Computed values

With GW (G0W0 from r2SCAN), we obtain for Ge1 Mg2 N4 Sn1 (space group Pmn2_1) a calculated lowest direct bandgap of 3.09 eV, a Z factor at the valence band edge of 0.77, a Z(CBM) of 0.81, a calculated band gap including spin-orbit coupling of 3.09 eV and a calculated min. direct gap (incl. SOC) of 3.09 eV.
Calculations on ZrSi2(010)/Si(001) interface with B substituted for Si (0.42 × 10¹⁴ atoms per square centimeter) with r²SCAN (remark: the contact is strongly strained; the reference site may not be converged; an idealized interface; this method failed its lab check) yield a solute segregation energy ΔE_seg referenced to a bulk-like site in Si of -0.47 eV and an E(solute at interface) − E(solute in bulk ZrSi2) of -0.75 eV.
Calculations on the (010) surface of BiNbO4 (space group C2/c) (11.2 Å film) with PBEsol yield a surface ionization potential (IP) of 7.3 eV.
Calculations on Mo2 Ru5 W1 (space group Fmm2) with r²SCAN yield a wavelength of the dip in reflectivity of 620 nm and a R_min at the reflectivity dip of 63 %.
With r²SCAN, we obtain for O5 Te1 Y2 (space group P2_1/c) a mass per unit volume of 4.87 g/cm³, an energy above the lowest-energy combination of other phases of 47 meV/atom and a cohesion energy of 5.96 eV per atom.
With r2SCAN + SOC, we obtain for lithium metatantalate (space group P2_13) a valence-band spin splitting Δ_v of 11 meV and a conduction-band spin splitting Δ_c of 28 meV.
With r²SCAN, we obtain for ZnMnGa4S8 (space group P-4) a calculated E_gap of 2.5 eV.
With r²SCAN, we obtain for CdBeTe2 (space group I-42d) a refractive index for light polarized perpendicular to the c axis of 2.745 and a refractive index n_c (E ∥ c) of 2.652.
Calculations on Cl6 H1 Pd1 Rb1 (space group P-1) with r2SCAN+rVV10 yield an energy offset between the first and second valence bands of 0.26 eV.
Calculations on Ba2 Ir1 Sr1 (space group Immm) with r2SCAN+rVV10 yield a stiffness matrix element C11 of 38.7 GPa, a stiffness matrix element C12 of 8.9 GPa, a stiffness matrix element C13 of 8.9 GPa, a stiffness matrix element C22 of 52.6 GPa, a stiffness matrix element C23 of 5.7 GPa and a stiffness matrix element C33 of 16.0 GPa.
With r²SCAN, we obtain for Ba1 Ca1 Ga4 O8 (space group Imm2) a maximum phonon frequency of 807 1/cm, a frequency of the uppermost LO branch as q → 0 of 807 1/cm, a phonon band center of 348 1/cm, a Debye temperature θ_D from the average phonon frequency of 667 K, a largest gap in the phonon spectrum of 29 1/cm and an E_ZPE of 64.6 meV/atom.
Calculations on Bi4 Ca1 O8 Sr1 (space group Cm) (under biaxial strain of +1.2% in the (100) plane) with rVV10 yield a lowest zone-center optical phonon frequency (negative if imaginary) of 34.99 1/cm.
With MACE-MPA-0+D3(BJ) (machine-learned potential), we obtain for Hg1 Mg1 Te4 Zn2 (space group R3m) a mean atomic volume of 31 Å3/atom.
With r²SCAN, we obtain for Ag1 Au4 Sn1 (space group C2/m) a Sn 5p orbital occupancy per atom of 2.9 and an occupied Sn 5p band centre relative to E_F of -4.36 eV.
With r2SCAN+rVV10, we obtain for CsAlThTe4 (space group P21/m) a Te 5s orbital occupancy per atom of 1.7, a centre of gravity of the occupied Te 5s states with respect to the top of the valence band of -10.67 eV, a Te 5p orbital occupancy per atom of 4.5 and a centre of gravity of the occupied Te 5p states with respect to the top of the valence band of -2.06 eV.
Calculations on F1 O4 P1 Zr1 (space group C2/c) with r²SCAN yield a dominant Raman mode frequency of 1013 1/cm, an area percentage of the strongest Raman peak of 29, a scattering efficiency of the most intense Raman band of 76 ×10⁻⁹ per cm per sr, a total Raman efficiency S_tot of 260 ×10⁻⁹ per cm per sr and an isotropic average of the electronic dielectric tensor of 2.94.
Calculations on Ga1 Zn2 (space group Fd-3m) with r²SCAN yield an average QTAIM charge of Zn of 0.00 e and an average QTAIM charge of Ga of -0.01 e.
With r2SCAN with HSE06 band edges, we obtain for interstitial Sr in SrSiO3 (space group P-1) (remark: further charges may be stable) a no. of unpaired e⁻ (charge +2) of 0.00, a no. of unpaired e⁻ (charge +1) of 1 and a no. of unpaired e⁻ (charge 0) of 0.00.
With r2SCAN+U+rVV10, we obtain for F8 Fe1 Sb2 (space group P-1) a first moment of the normalized iron partial phonon density of states of 209 1/cm, a first moment of the normalized antimony partial phonon density of states of 159 1/cm and a first moment of the normalized fluorine partial phonon density of states of 267 1/cm.
Calculations on interstitial Ag diffusion in Ag1 Cd2 Ga1 S4 (space group Pmn2_1) (ion charge: 1, path: the easiest) with r2SCAN on a learned potential's paths yield a migration energy of 0.17 eV.
With HSE06+BSE, we obtain for Ba1 F6 Pb2 (space group Immm) (at 5 GPa) a binding energy E_bind of the lowest momentum-direct exciton of 1.018 eV, an energy of the lowest optically active exciton of 5.227 eV and a real part of the complex refractive index at 589 nm with excitonic effects of 1.898.
Calculations on Co2 Ga4 Sc1 (space group I4/mmm) (at 8 GPa) with MS0 yield a net magnetic moment μ of 0.3 μ_B/atom.
Calculations on the Ga2AsP(001) (P-4m2) [zincblende (100)]/ZnSnP2(100) (I-42d) interface, fit 4 with r2SCAN+rVV10 yield a minimum atom–atom separation across the interface of 2.36 Å.
Calculations on the Ga_Zn–S_O complex in zinc monoxide with HSE06 yield a total spin moment for q = +1 of 0 μB.
With r2SCAN with HSE06 band edges, we obtain for V_Sr in In1 O6 Sr2 Ta1 (space group P2_1/c) a ZPL position for electron capture by a center of charge -1 of 4.52 eV, a Franck–Condon shift for electron capture at charge -1 of 1.29 eV, an average phonon energy ⟨ħω⟩ for electron trapping at a defect of charge -1 of 48 meV, a Huang–Rhys factor (lower bound) for electron capture in the -1 charge state of 27.2, a classical electron capture barrier for charge state -1 of 2.01 eV and a peak emission energy E_em for electron capture at charge -1 (if radiative) of 3.23 eV.
With r2SCAN and r2SCAN+rVV10, we obtain for 4H-SnSe2 (space group P63mc) a highest infrared-active longitudinal optical mode frequency of 259 1/cm.
Calculations on Cs3 Np2 Rb1 Se6 (space group C2/m) with r2SCAN+rVV10 yield a formation energy relative to the convex hull of 7 meV/atom, a cohesion energy of 4.02 eV per atom, a mass per unit volume of 5.61 g/cm³ and a ΔH_f (incl. SOC) of -1.584 eV per atom.
Calculations on (NH3)2·H2O (space group P21/c) with r2SCAN+rVV10 shifted to the HSE06 gap yield an E_onset (direct absorption, α = 1/μm) of 6.33 eV, a calculated optical absorption onset relative to E_g of 0.03 eV, an E_onset (direct absorption, α = 10/μm) of 7.44 eV, a direct-transition absorption coefficient α(589 nm) of 0.00 per μm and a maximum theoretical PV efficiency for a 0.5-micrometer-thick absorber (direct absorption only) of 0.0 %.
Calculations on Cs1 F5 Mn1 O1 Ti1 (space group Imma) with r2SCAN+U yield an electron effective mass m_e* along the a direction of 0.65 m_0.
Calculations on Ge1 P4 Sn1 Zn2 (space group I-4) with strained cells' stresses (r2SCAN+rVV10) yield a longitudinal elastic constant c_l (input to AMSET) of 146 GPa.
With r²SCAN, we obtain for Bi1 Lu15 O64 V16 (space group I-4m2) a mean atomic volume of 13 Å3/atom.
Calculations on Zr2AlSi2 (space group C2/c) with r²SCAN yield a DOS(E_F) of 0.42 per eV per atom.